TiV$_{2}$, (10-10)-cut slab, ~13 Å thick, outermost V replaced by Zn / optB88-vdW / work function φ 3.68 eV